Calculated properties

With PBE0, we obtain for L21 Co2TiAl a unit-cell volume of 202.9 Å³ and a number of atoms in the cell of 16.
With r2SCAN, we obtain for Ba2InSn6 intermetallic (space group P-3m1, no. 164) a unit cell volume of 280.2 Å³ and a number of atoms in the cell of 9.
With r2SCAN, we obtain for Ta3Ni3BP2 (space group P-62m, no. 189) a cell volume V (9 atoms) of 110.1 Å³.
With PET-OMat-S (machine-learned potential), we obtain for the niobium cobalt platinum silicide Nb4Co3PtSi8 (space group I-42m, no. 121) a volume of the unit cell of 458.1 Å³, a number of atoms in the cell of 32 and a volume per atom of 14.32 Å³.
Calculations on BaSrLaCa3 intermetallic (space group I4/mmm, no. 139) with r2SCAN yield a unit cell volume of 1139 Å³ and a number of formula units Z of 4.
With r2SCAN, we obtain for Ca2NBr (calcium nitride bromide) (space group R-3m, no. 166) a unit cell volume (hexagonal axes, 12 atoms) of 243.6 Å³ and a volume per atom of 20.30 Å³.
With LDA, we obtain for BiS (bismuth monosulfide) (space group Fm-3m, no. 225) a unit cell volume of 196.0 Å³ and a number of atoms in the cell of 8.
With r2SCAN, we obtain for cubic caesium tin bromide a unit cell volume of 197.5 Å³ and a number of atoms in the cell of 5.
Calculations on the tungsten aluminum nitride WAlN2 (space group P3m1, no. 156) with AM05 yield a cell volume of 44.16 Å³ and a number of formula units Z of 1.
With B1WC, we obtain for the barium silver cadmium arsenide Ba3Ag2Cd2As4 (space group P-3m1, no. 164) a unit cell volume (Z = 1) of 293.3 Å³.
Calculations on La3As2Sb (space group P-3m1, no. 164) with HSE06 yield a unit cell volume (6 atoms) of 187.3 Å³.
Calculations on Ti7InB12Sb (space group P3m1, no. 156) with r2SCAN yield a cell volume (Z = 1) of 218.8 Å³.
Calculations on KNa2P (space group Fm-3m) with optPBE-vdW yield a unit cell volume of 377.8 Å³, a number of atoms in the cell of 16 and a volume per atom of 23.61 Å³.
Calculations on LaAg intermetallic (space group Pm-3m, no. 221) with LDA yield a volume of the unit cell (2 atoms) of 50.92 Å³.
Calculations on Be2RuPt intermetallic (space group P4/mmm, no. 123) with PET-OMAD-S (machine-learned potential) yield a cell volume V (Z = 1) of 43.20 Å³.
Calculations on Ca2CoWO6 (space group Fm-3m) with PBEsol (remark: doubtful: the cell isn't fully relaxed) yield a volume of the unit cell of 466.1 Å³ and a number of formula units Z of 4.
With r2SCAN, we obtain for Ga2Al4Sb5As (space group Cm) a volume of the conventional unit cell (Z = 2) of 677.2 Å³.
With HSE06, we obtain for the beryllium cadmium telluride BeCd3Te4 (space group I-42m, no. 121) a unit-cell volume (16 atoms) of 504.1 Å³.
With PBEsol, we obtain for Ru2SnSi (space group P-6m2) a volume of the unit cell of 208.1 Å³ and a number of atoms in the cell of 12.
With r2SCAN, we obtain for L10 AuCu a conventional cell volume (Z = 1) of 29.11 Å³.
Calculations on the gallium aluminum antimonide GaAl2Sb3 (space group P3m1, no. 156) with MACE-MPA-0+D3(BJ) (machine-learned potential) yield a unit cell volume (6 atoms) of 173.1 Å³.
Calculations on AuCu3-type uranium trialuminide with r2SCAN+rVV10 yield a unit-cell volume (4 atoms) of 78.20 Å³.
Calculations on the cadmium mercury zinc selenide CdHg2Zn2Se5 (space group R3m, no. 160) with HISS+SOC yield a volume of the unit cell (hexagonal axes) of 784.0 Å³, a number of formula units Z of 3 and a volume per atom of 26.13 Å³.
With LAK, we obtain for Hf2SnSiO8 (space group I-4m2, no. 119) a cell volume (24 atoms) of 288.0 Å³.